First-principles data

| formula | theory | remark | result |
|---|---|---|---|
| amorphous Si54La40Zr6 oxide | r²SCAN+rVV10 | a learned potential made the glass; this method failed its lab check; its conductivities tend to be low | 100 K thermal conductivity by the Allen-Feldman (AF) method 0.354 W/(m K); 150 K thermal conductivity by the Allen-Feldman (AF) method 0.463 W/(m K); 200 K thermal conductivity by the Allen-Feldman (AF) method 0.538 W/(m K); 250 K thermal conductivity by the Allen-Feldman (AF) method 0.591 W/(m K); 400 K thermal conductivity by the Allen-Feldman (AF) method 0.683 W/(m K); 500 K thermal conductivity by the Allen-Feldman (AF) method 0.716 W/(m K) |
| amorphous C72Si21H7 at 1.979 g/cm³ | r²SCAN+rVV10 | a learned potential made the glass; this method failed its lab check; its conductivities tend to be low | 100 K thermal conductivity by the Allen-Feldman (AF) method 0.373 W/(m K); 150 K thermal conductivity by the Allen-Feldman (AF) method 0.588 W/(m K); 200 K thermal conductivity by the Allen-Feldman (AF) method 0.758 W/(m K); 250 K thermal conductivity by the Allen-Feldman (AF) method 0.889 W/(m K); 400 K thermal conductivity by the Allen-Feldman (AF) method 1.13 W/(m K); 500 K thermal conductivity by the Allen-Feldman (AF) method 1.21 W/(m K) |
| a-HfO2-SiO2-Ta2O5 (molar ratio 51.3:46.2:2.6) | r²SCAN+rVV10 | a learned potential made the glass; this method failed its lab check; its conductivities tend to be low | 100 K thermal conductivity by the Allen-Feldman (AF) method 0.321 W/(m K); 150 K thermal conductivity by the Allen-Feldman (AF) method 0.429 W/(m K); 200 K thermal conductivity by the Allen-Feldman (AF) method 0.507 W/(m K); 250 K thermal conductivity by the Allen-Feldman (AF) method 0.565 W/(m K); 400 K thermal conductivity by the Allen-Feldman (AF) method 0.670 W/(m K); 500 K thermal conductivity by the Allen-Feldman (AF) method 0.708 W/(m K) |
| a-SiO2-Al2O3 (molar ratio 87:13) | r²SCAN+rVV10 | a learned potential made the glass; the cells have voids; this method failed its lab check; its conductivities tend to be low | 100 K thermal conductivity by the Allen-Feldman (AF) method 0.458 W/(m K); 150 K thermal conductivity by the Allen-Feldman (AF) method 0.643 W/(m K); 200 K thermal conductivity by the Allen-Feldman (AF) method 0.773 W/(m K); 250 K thermal conductivity by the Allen-Feldman (AF) method 0.868 W/(m K); 400 K thermal conductivity by the Allen-Feldman (AF) method 1.04 W/(m K); 500 K thermal conductivity by the Allen-Feldman (AF) method 1.10 W/(m K) |
| a-Te79Se21 | r²SCAN+rVV10 | a learned potential made the glass; this method failed its lab check; its conductivities tend to be low | 100 K thermal conductivity by the Allen-Feldman (AF) method 0.141 W/(m K); 150 K thermal conductivity by the Allen-Feldman (AF) method 0.146 W/(m K); 200 K thermal conductivity by the Allen-Feldman (AF) method 0.148 W/(m K); 250 K thermal conductivity by the Allen-Feldman (AF) method 0.149 W/(m K); 400 K thermal conductivity by the Allen-Feldman (AF) method 0.150 W/(m K); 500 K thermal conductivity by the Allen-Feldman (AF) method 0.150 W/(m K) |
| amorphous As40S50Se10 | r²SCAN+rVV10 | a learned potential made the glass; this method failed its lab check; its conductivities tend to be low | 100 K thermal conductivity by the Allen-Feldman (AF) method 0.148 W/(m K); 150 K thermal conductivity by the Allen-Feldman (AF) method 0.163 W/(m K); 200 K thermal conductivity by the Allen-Feldman (AF) method 0.171 W/(m K); 250 K thermal conductivity by the Allen-Feldman (AF) method 0.175 W/(m K); 400 K thermal conductivity by the Allen-Feldman (AF) method 0.181 W/(m K); 500 K thermal conductivity by the Allen-Feldman (AF) method 0.182 W/(m K) |
| amorphous Hf48Nb22La20Ba10 oxide | r²SCAN+rVV10 | a learned potential made the glass; this method failed its lab check; its conductivities tend to be low | 100 K thermal conductivity by the Allen-Feldman (AF) method 0.372 W/(m K); 150 K thermal conductivity by the Allen-Feldman (AF) method 0.495 W/(m K); 200 K thermal conductivity by the Allen-Feldman (AF) method 0.585 W/(m K); 250 K thermal conductivity by the Allen-Feldman (AF) method 0.650 W/(m K); 400 K thermal conductivity by the Allen-Feldman (AF) method 0.756 W/(m K); 500 K thermal conductivity by the Allen-Feldman (AF) method 0.789 W/(m K) |
| a-HfO2-SiO2 (36 mol% SiO2, balance HfO2) | r²SCAN+rVV10 | a learned potential made the glass; this method failed its lab check; its conductivities tend to be low | 100 K thermal conductivity by the Allen-Feldman (AF) method 0.344 W/(m K); 150 K thermal conductivity by the Allen-Feldman (AF) method 0.466 W/(m K); 200 K thermal conductivity by the Allen-Feldman (AF) method 0.557 W/(m K); 250 K thermal conductivity by the Allen-Feldman (AF) method 0.624 W/(m K); 400 K thermal conductivity by the Allen-Feldman (AF) method 0.741 W/(m K); 500 K thermal conductivity by the Allen-Feldman (AF) method 0.780 W/(m K) |
| a-C (ρ = 2.484 g/cm³) | r²SCAN+rVV10 | a learned potential made the glass; this method failed its lab check; its conductivities tend to be low | 100 K thermal conductivity by the Allen-Feldman (AF) method 0.459 W/(m K); 150 K thermal conductivity by the Allen-Feldman (AF) method 0.870 W/(m K); 200 K thermal conductivity by the Allen-Feldman (AF) method 1.29 W/(m K); 250 K thermal conductivity by the Allen-Feldman (AF) method 1.69 W/(m K); 400 K thermal conductivity by the Allen-Feldman (AF) method 2.55 W/(m K); 500 K thermal conductivity by the Allen-Feldman (AF) method 2.91 W/(m K) |
| a-Si0.86Ca0.14O1.24N0.41 | r²SCAN+rVV10 | a learned potential made the glass; this method failed its lab check; its conductivities tend to be low | 600 K thermal conductivity by the Allen-Feldman (AF) method 1.12 W/(m K) |
| a-C0.51H0.49 (ρ = 2.213 g/cm³) | r²SCAN+rVV10 | a learned potential made the glass; the glass is under strong stress; this method failed its lab check; its conductivities tend to be low | 600 K thermal conductivity by the Allen-Feldman (AF) method 1.91 W/(m K) |
| a-Al2O3-SiO2-MgO-SrO (molar ratio 25.8:32.7:23.9:17.6) | r²SCAN+rVV10 | a learned potential made the glass; this method failed its lab check; its conductivities tend to be low | 100 K thermal conductivity by the Allen-Feldman (AF) method 0.454 W/(m K); 150 K thermal conductivity by the Allen-Feldman (AF) method 0.652 W/(m K); 200 K thermal conductivity by the Allen-Feldman (AF) method 0.791 W/(m K); 250 K thermal conductivity by the Allen-Feldman (AF) method 0.889 W/(m K); 400 K thermal conductivity by the Allen-Feldman (AF) method 1.05 W/(m K); 500 K thermal conductivity by the Allen-Feldman (AF) method 1.10 W/(m K) |
| amorphous Al40Si40Ca20 oxide | r²SCAN+rVV10 | a learned potential made the glass; this method failed its lab check; its conductivities tend to be low | 600 K thermal conductivity by the Allen-Feldman (AF) method 1.14 W/(m K) |
| a-S39Sb33Te17Ag11 | r²SCAN+rVV10 | a learned potential made the glass; this method failed its lab check; its conductivities tend to be low | 600 K thermal conductivity by the Allen-Feldman (AF) method 0.176 W/(m K) |
| a-Al2O3-CaO (molar ratio 34.2:65.8) | r²SCAN+rVV10 | a learned potential made the glass; this method failed its lab check; its conductivities tend to be low | 600 K thermal conductivity by the Allen-Feldman (AF) method 1.20 W/(m K) |
| a-SiO0.35N1.1 | r²SCAN+rVV10 | a learned potential made the glass; this method failed its lab check; its conductivities tend to be low | 600 K thermal conductivity by the Allen-Feldman (AF) method 1.72 W/(m K) |
| a-In0.74Ga0.26O1.5 | r²SCAN+rVV10 | a learned potential made the glass; this method failed its lab check; its conductivities tend to be low | 600 K thermal conductivity by the Allen-Feldman (AF) method 0.896 W/(m K) |
| a-Al2O3-SiO2-CaO (molar ratio 52.7:35.1:12.2) | r²SCAN+rVV10 | a learned potential made the glass; this method failed its lab check; its conductivities tend to be low | 600 K thermal conductivity by the Allen-Feldman (AF) method 1.48 W/(m K) |
| a-Se58As19Si18Sb5 | r²SCAN+rVV10 | a learned potential made the glass; this method failed its lab check; its conductivities tend to be low | 600 K thermal conductivity by the Allen-Feldman (AF) method 0.140 W/(m K) |
| a-Se53S29Sb18 | r²SCAN+rVV10 | a learned potential made the glass; this method failed its lab check; its conductivities tend to be low | 600 K thermal conductivity by the Allen-Feldman (AF) method 0.135 W/(m K) |
| a-Ta2O5-SiO2-TeO2 (molar ratio 37:13.7:49.3) | r²SCAN+rVV10 | a learned potential made the glass; this method failed its lab check; its conductivities tend to be low | 600 K thermal conductivity by the Allen-Feldman (AF) method 0.683 W/(m K) |
| a-In2O3-MgO (molar ratio 58.7:41.3) | r²SCAN+rVV10 | a learned potential made the glass; this method failed its lab check; its conductivities tend to be low | 100 K thermal conductivity by the Allen-Feldman (AF) method 0.428 W/(m K); 150 K thermal conductivity by the Allen-Feldman (AF) method 0.578 W/(m K); 200 K thermal conductivity by the Allen-Feldman (AF) method 0.685 W/(m K); 250 K thermal conductivity by the Allen-Feldman (AF) method 0.758 W/(m K); 400 K thermal conductivity by the Allen-Feldman (AF) method 0.867 W/(m K); 500 K thermal conductivity by the Allen-Feldman (AF) method 0.899 W/(m K) |
| a-Ta2O5-BaO-SiO2 (molar ratio 41.8:32.6:25.5) | r²SCAN+rVV10 | a learned potential made the glass; this method failed its lab check; its conductivities tend to be low | 600 K thermal conductivity by the Allen-Feldman (AF) method 0.651 W/(m K) |
| amorphous Ge35As33Te32 | r²SCAN+rVV10 | a learned potential made the glass; this method failed its lab check; its conductivities tend to be low | 100 K thermal conductivity by the Allen-Feldman (AF) method 0.151 W/(m K); 150 K thermal conductivity by the Allen-Feldman (AF) method 0.160 W/(m K); 200 K thermal conductivity by the Allen-Feldman (AF) method 0.164 W/(m K); 250 K thermal conductivity by the Allen-Feldman (AF) method 0.166 W/(m K); 400 K thermal conductivity by the Allen-Feldman (AF) method 0.168 W/(m K); 500 K thermal conductivity by the Allen-Feldman (AF) method 0.168 W/(m K) |
| a-Ge50S25Se25 | r²SCAN+rVV10 | a learned potential made the glass; this method failed its lab check; its conductivities tend to be low | 600 K thermal conductivity by the Allen-Feldman (AF) method 0.229 W/(m K) |
| amorphous Sb15Si14Se71 | r²SCAN+rVV10 | a learned potential made the glass; this method failed its lab check; its conductivities tend to be low | 600 K thermal conductivity by the Allen-Feldman (AF) method 0.132 W/(m K) |
| a-SnO2-GeO2-In2O3-ZnO (molar ratio 52.2:21.7:8.7:17.4) | r²SCAN+rVV10 | a learned potential made the glass; this method failed its lab check; its conductivities tend to be low | 100 K thermal conductivity by the Allen-Feldman (AF) method 0.421 W/(m K); 150 K thermal conductivity by the Allen-Feldman (AF) method 0.561 W/(m K); 200 K thermal conductivity by the Allen-Feldman (AF) method 0.657 W/(m K); 250 K thermal conductivity by the Allen-Feldman (AF) method 0.725 W/(m K); 400 K thermal conductivity by the Allen-Feldman (AF) method 0.832 W/(m K); 500 K thermal conductivity by the Allen-Feldman (AF) method 0.864 W/(m K) |
| a-SiO2-P2O5 (molar ratio 94.2:5.8) | r²SCAN+rVV10 | a learned potential made the glass; this method failed its lab check; its conductivities tend to be low | 100 K thermal conductivity by the Allen-Feldman (AF) method 0.457 W/(m K); 150 K thermal conductivity by the Allen-Feldman (AF) method 0.637 W/(m K); 200 K thermal conductivity by the Allen-Feldman (AF) method 0.764 W/(m K); 250 K thermal conductivity by the Allen-Feldman (AF) method 0.856 W/(m K); 400 K thermal conductivity by the Allen-Feldman (AF) method 1.02 W/(m K); 500 K thermal conductivity by the Allen-Feldman (AF) method 1.09 W/(m K) |
| a-Si0.12B0.1C0.46H0.32 (ρ = 2.359 g/cm³) | r²SCAN+rVV10 | a learned potential made the glass; this method failed its lab check; its conductivities tend to be low | 600 K thermal conductivity by the Allen-Feldman (AF) method 1.34 W/(m K) |
| amorphous Ti80Pb20 oxide | r²SCAN+rVV10 | a learned potential made the glass; this method failed its lab check; its conductivities tend to be low | 600 K thermal conductivity by the Allen-Feldman (AF) method 1.08 W/(m K) |
| a-Al0.41Si0.32Ba0.27O1.13N0.26 | r²SCAN+rVV10 | a learned potential made the glass; this method failed its lab check; its conductivities tend to be low | 100 K thermal conductivity by the Allen-Feldman (AF) method 0.338 W/(m K); 150 K thermal conductivity by the Allen-Feldman (AF) method 0.476 W/(m K); 200 K thermal conductivity by the Allen-Feldman (AF) method 0.574 W/(m K); 250 K thermal conductivity by the Allen-Feldman (AF) method 0.645 W/(m K); 400 K thermal conductivity by the Allen-Feldman (AF) method 0.765 W/(m K); 500 K thermal conductivity by the Allen-Feldman (AF) method 0.806 W/(m K) |
| amorphous Ta52Ga26Zn22 oxide | r²SCAN+rVV10 | a learned potential made the glass; this method failed its lab check; its conductivities tend to be low | 100 K thermal conductivity by the Allen-Feldman (AF) method 0.387 W/(m K); 150 K thermal conductivity by the Allen-Feldman (AF) method 0.516 W/(m K); 200 K thermal conductivity by the Allen-Feldman (AF) method 0.608 W/(m K); 250 K thermal conductivity by the Allen-Feldman (AF) method 0.676 W/(m K); 400 K thermal conductivity by the Allen-Feldman (AF) method 0.791 W/(m K); 500 K thermal conductivity by the Allen-Feldman (AF) method 0.829 W/(m K) |